cubic Mg$_{2}$Pd$_{6}$B (Fm$\bar{3}$m) by r²SCAN => elastic stiffness C11 207 GPa, elastic stiffness C12 124 GPa, elastic stiffness C44 68.4 GPa
tetragonal RbF$_{2}$ (I4/mmm), Cs at the Rb position, 1 of 8 replaced by HSE (remark: doubtful: it includes the strain energy of another functional's geometry) => ΔE$_{sub}$ -0.35 eV